r2SCAN+rVV10 run on CeSb2 (#64) finished: unit-cell volume = 702.7 Å³, number of formula units Z = 8
PET-OMat-S (machine-learned potential) run on ZrSnO4 (Pnc2) finished: unit-cell volume (12 atoms) = 150.9 Å³, volume per atom = 12.57 Å³
PBEsol run on Fe2AlO4 spinel (#227) finished: unit-cell volume = 561.0 Å³, number of atoms in the cell = 56, volume per atom = 10.02 Å³
PBEsol+U run on TaVNb2O10 (#1) finished: unit-cell volume = 187.2 Å³, number of formula units Z = 1
PBEsol run on Y3Rh2ZnIn3 (#189) finished: unit-cell volume (Z = 1) = 186.8 Å³
r2SCAN run on PbZnF6 (#148) finished: unit-cell volume (hexagonal axes, Z = 3) = 331.4 Å³
r2SCAN+rVV10 run on NiCu3Ag2 (#164) finished: unit-cell volume (6 atoms) = 78.93 Å³
r2SCAN+D3 run on cubic Laves phase GdAl2 finished: unit-cell volume = 481.9 Å³, number of atoms in the cell = 24